Calculated properties

crystal, space group, functional, surface energy [J/m2]
Mg3Ga2Te4O18 (0001) surface, No. 150, DFT-r2SCAN, 0.95